Computed values

Calculations on Zn5O4 (space group P-4m2) with DFT-r2SCAN yield a net moment of 0.00 μB per atom.

With r2SCAN+U, we obtain for orthorhombic CuHgPdO4 (space group #74) a net moment of 0.00 μB per atom.

With DFT-r2SCAN, we obtain for trigonal Pt3Co3Ni4 (space group #156) (in the unit cell of Fe3Co3Ni4) a net moment of 0.85 μB per atom.

Calculations on orthorhombic V3AlC (space group #63) with DFT-r2SCAN yield a net moment of 0.00 μB per atom.

With DFT-r2SCAN, we obtain for V3Se2S2 (space group C2/m) a net moment of 0.00 μB per atom.

With DFT-PBEsol, we obtain for MnO (space group R3m) (remark: not the ground state) a net moment of 2.49 μB per atom.

Calculations on monoclinic BaV(PO4)2 (space group #12) with r2SCAN+U yield a net moment of 0.00 μB per atom.

With r2SCAN+rVV10, we obtain for C40 TaSi2 (space group P6422) a net moment of 0.00 μB per atom.